GaTc2W (space group No. 225); r²SCAN+rVV10; calculated VBM–CBM gap: 0.00 eV
MgZn4S5, (11-20) film, about 8 Å thick (on the ordered crystal's own axes), with Te for the outermost S; revPBE; calculated VBM–CBM gap: 2.40 eV
Al2AsN (space group Cm), (010) surface, 3.6 Å film; PBEsol; surface energy σ: 0.43 J m-2
ordered ZnHf0.5Ti0.5N2 (space group No. 6); r2SCAN; ε_∞ (r2SCAN): 8.73